{"formula": "vanadium nitride (110)/molybdenum (110) interface", "xc": "r2SCAN+rVV10", "interfacial work of separation [J m⁻²]": 4.44, "metal–substrate work of adhesion W_a (not exceeding 2σ_metal) [J m⁻²]": 4.44, "equilibrium wetting angle θ_eq [degrees]": 72, "equilibrium interface separation d_eq [angstrom]": 1.64}
{"formula": "P41212 Ti5Si4(101) on Fm-3m Ir(110)", "xc": "r2SCAN+rVV10", "interfacial work of separation [J m⁻²]": 5.79, "minimum atom–atom distance between film and substrate [angstrom]": 2.31, "contact potential [eV]": -0.58}
{"formula": "Fm-3m CaF2(110) on Pnma Sb2S3(100)", "xc": "r2SCAN+rVV10", "interfacial work of separation [J m⁻²]": 0.283, "minimum atom–atom distance between film and substrate [angstrom]": 2.81, "interface dipole Δ [eV]": -0.507}
{"formula": "tetragonal strontium molybdate (001)/cubic rubidium sulfide (110) junction", "xc": "r2SCAN+rVV10", "interfacial work of separation [J m⁻²]": 0.468, "minimum atom–atom distance between film and substrate [angstrom]": 2.85, "interface dipole Δ [eV]": 1.27}